compound	method	remark	result
amorphous Mo50Si32Ta18	r2SCAN	a learned potential made the glass	harmonic c_V at 100 K 0.146 kJ/(kg K); harmonic c_V at 150 K 0.196 kJ/(kg K); harmonic c_V at 200 K 0.224 kJ/(kg K); harmonic c_V at 250 K 0.241 kJ/(kg K); harmonic c_V at 300 K 0.251 kJ/(kg K); harmonic c_V at 400 K 0.262 kJ/(kg K)
amorphous (Ti0.51Te0.49)O2	r²SCAN+rVV10	a learned potential made the glass	harmonic c_V at 100 K 0.203 kJ/(kg K); harmonic c_V at 150 K 0.301 kJ/(kg K); harmonic c_V at 200 K 0.376 kJ/(kg K); harmonic c_V at 250 K 0.433 kJ/(kg K); harmonic c_V at 300 K 0.475 kJ/(kg K); harmonic c_V at 400 K 0.529 kJ/(kg K)
amorphous Si28.2Al5.1B2.9O54.9N8.9	r²SCAN+rVV10	a learned potential made the glass	harmonic c_V at 500 K 0.987 kJ/(kg K); harmonic c_V at 600 K 1.06 kJ/(kg K)
amorphous B-La-Si-Ti-O (cation ratio B:La:Si:Ti = 62:24:7:7)	r²SCAN+rVV10	a learned potential made the glass	harmonic c_V at 100 K 0.232 kJ/(kg K); harmonic c_V at 150 K 0.334 kJ/(kg K); harmonic c_V at 200 K 0.418 kJ/(kg K); harmonic c_V at 250 K 0.488 kJ/(kg K); harmonic c_V at 300 K 0.547 kJ/(kg K); harmonic c_V at 400 K 0.639 kJ/(kg K)